Calculations on orthorhombic Ga$_{2}$AlPAs$_{2}$ [Imm2, no. 44] with GGA-PBEsol yield a unit cell volume of 262.4 Å³ and a number of atoms in the cell of 12.
Calculations on monoclinic HfTiGeSi$_{3}$ [C2, no. 5] with PET-OMat-S (machine-learned potential) yield a unit cell volume of 188.6 Å³ and a number of formula units Z of 2.
Calculations on InGaSe3 [R-3] with GGA-PBE yield a unit cell volume (hexagonal axes, Z = 6) of 734.0 Å³ and a volume per atom of 24.47 Å³.
With AM05, we obtain for bcc columbium a volume of the conventional unit cell (2 atoms) of 34.78 Å³.
Calculations on trigonal Ti$_{3}$TaCd$_{2}$C$_{2}$ [P3m1, no. 156] with r²SCAN yield a volume of the conventional unit cell (Z = 1) of 120.3 Å³.
With r²SCAN, we obtain for monoclinic LaBi$_{2}$O$_{4}$Br [P2$_{1}$/c, no. 14] a unit cell volume (32 atoms) of 614.1 Å³.
With r²SCAN, we obtain for SnGe [P63mc] a unit-cell volume of 115.0 Å³ and a number of atoms in the cell of 4.
Calculations on tetragonal Nb$_{3}$P$_{2}$ [P4/mbm, no. 127] with LDA yield a volume of the unit cell (10 atoms) of 149.2 Å³.